Simulation summary

When MnLaPN in P4/nmm is calculated with r2SCAN meta-GGA, the C11 is 258 GPa, the C12 is 126 GPa, the C13 is 86.8 GPa, the C33 is 321 GPa, the C44 is 95.9 GPa and the C66 is 121 GPa.
When a WSi<sub>2</sub> contact to CdZnTe<sub>2</sub> (110) is calculated with r2SCAN with HSE06 band edges (remark: this method failed a lab check: a barrier's change between two contacts on one III–V crystal; this method failed a lab check: a barrier's change between two nitrides or other such compounds on Si or Ge), the electron Schottky barrier is 0.68 eV and the hole Schottky barrier is 0.79 eV.
When Ga<sub>2</sub>CaAs<sub>2</sub>O<sub>7</sub> in R32 is calculated with r2SCAN meta-GGA, the calculated direct gap E<sub>g</sub>,dir is 4.513 eV.
When Mn<sub>5</sub>Ge in Cmmm is calculated with PBEsol+DMFT at 600 K with a fixed double counting, the smaller of the magnetic-ion shares of the valence and conduction band edge states in DMFT, taken as 0 when no gap exists or a wide band sets it is 0.00 %.